1. FeLiBr$_{4}$ (space group I-4): r²SCAN+U+rVV10 conventional cell volume (Z = 2) 355.1 Å³, volume per atom 29.59 Å³
2. CaS$_{3}$ (calcium trisulfide) (space group P-42$_{1}$m): DFT-HSE06 conventional cell volume (Z = 2) 163.7 Å³
3. NbHfN$_{2}$ (space group P-6m2): DFT-PBEsol conventional cell volume 43.60 Å³, number of atoms in the cell 4
4. Ba2GeSe4 (space group P21/m): r²SCAN+rVV10 conventional cell volume (Z = 2) 429.5 Å³
5. Al$_{3}$Ni$_{3}$Si (space group R-3m): DFT-r2SCAN conventional cell volume (hexagonal axes, 21 atoms) 267.1 Å³
6. ZrHfO$_{6}$ (space group Pm): rev-vdW-DF2 conventional cell volume 92.47 Å³, number of formula units Z 1
7. Ti3Mo2Al (space group P4/mmm): DFT-PBEsol conventional cell volume (6 atoms) 93.66 Å³
8. Eu2Co4AsP3 (space group Amm2): DFT-r2SCAN (remark: doubtful: it relaxed to a cell whose proportions differ from the given one's by over 8%) conventional cell volume 315.0 Å³, number of formula units Z 2
9. Rh$_{8}$WV$_{3}$ (space group C2/m): PET-MAD-S 1.6 (machine-learned potential) conventional cell volume 331.9 Å³, number of atoms in the cell 24
10. gamma-silicon nitride (space group Fd-3m): PET-OMat-S (machine-learned potential) conventional cell volume 472.2 Å³, number of formula units Z 8
11. Sn$_{2}$AuInAg$_{2}$ (space group P-4m2): DFT-PBEsol conventional cell volume (Z = 1) 136.7 Å³
12. LuPt2Si2 (space group I4/mmm): DFT-r2SCAN conventional cell volume 167.4 Å³, number of formula units Z 2, volume per atom 16.74 Å³
13. Cd$_{3}$BeSn$_{2}$Se$_{6}$ (space group P3m1): DFT-r2SCAN conventional cell volume (12 atoms) 351.8 Å³, volume per atom 29.32 Å³
14. Ga$_{4}$Ag$_{4}$Sr$_{3}$ (space group Immm): DFT-r2SCAN conventional cell volume 516.1 Å³, number of formula units Z 2
15. Nb$_{2}$RuO$_{7}$ (space group P2$_{1}$2$_{1}$2): r²SCAN+rVV10 conventional cell volume 912.8 Å³, number of formula units Z 8
16. Hf$_{3}$TeSe (space group Cmcm): r²SCAN+D3(BJ) conventional cell volume (Z = 4) 468.4 Å³
17. Zr$_{8}$SiCN$_{6}$ (space group C2/m): DFT-PBEsol conventional cell volume (32 atoms) 409.3 Å³
18. HfScN (space group P-6m2): SevenNet-l3i5 (machine-learned potential) conventional cell volume 96.45 Å³, number of formula units Z 2
19. TlVO$_{3}$ (thallium metavanadate) (space group P2$_{1}$/m): r²SCAN+rVV10 conventional cell volume (10 atoms) 156.5 Å³
20. ordered Nb$_{0.25}$Ta$_{0.75}$Se$_{2}$ (space group C2/m): DFT-PBEsol conventional cell volume 512.6 Å³, number of atoms in the cell 24
21. ZnSe (zinc selenide) (space group P6$_{3}$mc): PBE+D3 conventional cell volume 366.2 Å³, number of atoms in the cell 16, volume per atom 22.89 Å³
22. Pt (space group Fm-3m): DFT-r2SCAN conventional cell volume 61.15 Å³, number of atoms in the cell 4, volume per atom 15.29 Å³
23. USbAs (space group P4/nmm): DFT-PBEsol conventional cell volume (6 atoms) 138.2 Å³, volume per atom 23.03 Å³
24. WZnCa$_{2}$O$_{6}$ (space group I4/m): DFT-HSE06 conventional cell volume (Z = 2) 235.2 Å³